Q: What does PET-OMAD-S (machine-learned potential) give for ordered Al0.25In0.75N in Pm-3m?
A: The unit-cell volume is 93.52 Å³ and the number of atoms in the cell is 8.